Crystal & Symmetry & Theory & Remark & Result \\
\hline
Fe$_{13}$Si$_{2}$ & C2/m & r2SCAN & doubtful & conventional cell volume (Z = 2) 344.8 Å³; volume per atom 11.49 Å³ \\
ordered In$_{0.5}$Ga$_{0.5}$Al$_{5}$N$_{5}$As & P1 & r2SCAN & - & conventional cell volume 299.5 Å³; number of atoms in the cell 24 \\
LiErW$_{2}$O$_{8}$ & P2/c & r2SCAN & - & conventional cell volume (Z = 2) 287.3 Å³ \\
WGeO4 & P4/mmm & rev-vdW-DF2 & - & conventional cell volume (Z = 1) 59.02 Å³ \\
BaIrF$_{6}$ & R$\bar{3}$m & LDA & - & conventional cell volume (hexagonal axes) 327.2 Å³; number of atoms in the cell 24 \\
EuPd$_{2}$Si$_{2}$ & I4/mmm & LAK & - & conventional cell volume 184.3 Å³; number of atoms in the cell 10 \\
KAuS$_{2}$ & Cmcm & PET-OMat-S (machine-learned potential) & - & conventional cell volume 524.9 Å³; number of atoms in the cell 16 \\
Ba$_{2}$Ni$_{3}$C$_{6}$ & P$\bar{3}$m1 & r²SCAN+rVV10 & - & conventional cell volume 163.9 Å³; number of formula units Z 1 \\
LaSr$_{2}$NbO$_{6}$ & P4/mmm & PBE & - & conventional cell volume (Z = 1) 164.0 Å³ \\
In$_{2}$O$_{3}$ & Pnma & MACE-MPA-0 (machine-learned potential) & - & conventional cell volume 247.7 Å³; number of formula units Z 4 \\
CdCo$_{6}$Ge$_{6}$ & P6/mmm & PBE & - & conventional cell volume 174.7 Å³; number of atoms in the cell 13 \\
Hf$_{2}$WPtSi$_{4}$ & Pm & PBE & - & conventional cell volume 130.9 Å³; number of formula units Z 1 \\
LaNiGa7 & Cmcm & r2SCAN & - & conventional cell volume 650.2 Å³; number of formula units Z 4 \\
wurtzite BeTe & - & r2SCAN & - & conventional cell volume 90.60 Å³; number of formula units Z 2; volume per atom 22.65 Å³ \\
K$_{2}$RbAuBr$_{2}$ & Imm2 & PBEsol & - & conventional cell volume 446.0 Å³; number of formula units Z 2 \\
Dy$_{2}$Co$_{2}$Pt$_{6}$As & Amm2 & PBE & - & conventional cell volume (Z = 2) 390.3 Å³; volume per atom 17.74 Å³ \\